Sc6Te2S (space group P21/c) | r²SCAN | r2SCAN plasma frequency: 1.64 eV | 300 K resistivity of 8-nm-wide square nanowires calculated with the r²SCAN functional: 219.3 μΩ cm | phonon contribution to the resistivity at 77 K (Ziman formula, r2SCAN meta-GGA): 36.47 μΩ cm | Drude transport lifetime τtr at T = 300 K: 9.2 fs | r2SCAN phonon-limited TCR at 300 K: 0.354 % per K | ρ_max/ρ_min over crystal directions in r2SCAN: 1.33
TlY5Te4 (space group I4/m) | r²SCAN | r2SCAN plasma frequency: 3.44 eV | 300 K resistivity of 8-nm-wide square nanowires calculated with the r²SCAN functional: 51.3 μΩ cm | phonon contribution to the resistivity at 77 K (Ziman formula, r2SCAN meta-GGA): 7.30 μΩ cm | Drude relaxation time at 300 K (r2SCAN): 10.8 fs | r2SCAN phonon-limited TCR at 300 K: 0.349 % per K | ρ_max/ρ_min over crystal directions in r2SCAN: 1.17
N1 Re2 (space group P6_3/mmc) | the bands' velocities (r2SCAN, with PBEsol's spin-orbit correction) | r2SCAN plasma frequency: 5.23 eV
Ge2 Pt5 (space group C2/c) | r²SCAN | r2SCAN plasma frequency: 3.36 eV | 300 K resistivity of 8-nm-wide square nanowires calculated with the r²SCAN functional: 44.9 μΩ cm | phonon contribution to the resistivity at 77 K (Ziman formula, r2SCAN meta-GGA): 8.41 μΩ cm | Drude relaxation time at 300 K (r2SCAN): 10.1 fs | r2SCAN phonon-limited TCR at 300 K: 0.349 % per K | ρ_max/ρ_min over crystal directions in r2SCAN: 1.80